Computed values

With HSE06, we obtain for C8H10K4O13 [C2, No. 5] a calculated direct gap E_g^dir of 6.37 eV and a calculated band gap including spin-orbit coupling of 6.32 eV.
Calculations on SrRh2O4 [Pmmn, No. 59] with r²SCAN yield a Pugh ratio (K/G) of 2.62, a longitudinal speed of sound of 5.69 km/s, a transverse sound velocity of 2.86 km/s, a Debye sound velocity v_D of 3.21 km/s, a characteristic Debye temperature Θ of 402 K and a κ_L,min of 1.1 W/(m K).
With r²SCAN, we obtain for Hg2Te2O7 [C2/c, No. 15] a calculated direct gap E_g^dir of 2.19 eV and a calculated band gap including spin-orbit coupling of 2.15 eV.
With r²SCAN, we obtain for the Mössbauer hyperfine parameters of 193Ir in Sc3RuIr2 [P-3m1, No. 164] a mean isomer shift δ with respect to metallic iridium of 1.25 mm/s.
Calculations on SrCaCd2O4 [Cmmm, No. 65] with r²SCAN yield a mean net atomic charge of Sr from Bader analysis of 1.54 e, a mean net atomic charge of Ca from Bader analysis of 1.55 e, a mean net atomic charge of Cd from Bader analysis of 1.18 e and a mean net atomic charge of O from Bader analysis of -1.36 e.
With r2SCAN+U+rVV10, we obtain for Cs2RbFeCl6 [Fm-3m, No. 225] an electron effective mass m* of 34.00 m_e.
With r²SCAN, we obtain for SrAg2GeSeS3 [P1, No. 1] an electronic contribution to the dielectric constant of 6.34, a vibrational part of the static dielectric constant of 7.39, an optical refractive index of 2.52, an optical birefringence of 0.261, a sub-bandgap reflectance of 0.186 and a high-frequency polarizability α_∞ of 28.6 Å³ per formula unit.
Calculations on ZnAl2B28 [P1, No. 1] with r2SCAN with spin–orbit coupling (remark: The undoped crystal's own electrons and holes change the coefficient by 10 μV/K or more up to 10¹⁹ per cm³ at 900 K, and the second set's often at heavier doping and lower temperature too. Those values hang on the gap, and on giving electrons and holes the same relaxation time. r2SCAN usually makes a gap too narrow. HSE06 gives these bands a gap of 1.27 eV) yield a thermoelectric power of the undoped crystal along its lowest-resistivity direction at 600 K of 8 uV/K, a thermoelectric power of the undoped crystal along its lowest-resistivity direction at 900 K of -8 uV/K, a thermoelectric power of the undoped crystal along its second-best conducting axis at 600 K of -168 uV/K, a thermoelectric power of the undoped crystal along its second-best conducting axis at 900 K of -143 uV/K, an intrinsic Seebeck coefficient along the least conductive principal axis at 600 K of 93 uV/K and an intrinsic Seebeck coefficient along the least conductive principal axis at 900 K of 92 uV/K.